Simulation summary

Crystal	Symmetry	System	Method	Remark	Result
MgCdZn3Te5(010) slab	Cm	t_film = 8.8 Å	HISS+SOC	-	computed bandgap energy 2.83 eV
ZrSnTe4	Cmc21	-	r²SCAN with spin–orbit coupling	The undoped crystal's own electrons and holes change the coefficient by 10 μV/K or more up to 10¹⁹ per cm³ at 600 K and up to 10²⁰ at 900 K, and the second set's often at heavier doping and lower temperature too. Those values hang on the gap, and on giving electrons and holes the same relaxation time. r2SCAN usually makes a gap too narrow. HSE06 gives these bands a gap of 0.50 eV	intrinsic Seebeck coefficient along the c axis at 300 K 275 μV K⁻¹; intrinsic Seebeck coefficient along the c axis at 600 K 164 μV K⁻¹; intrinsic Seebeck coefficient along the c axis at 900 K 124 μV K⁻¹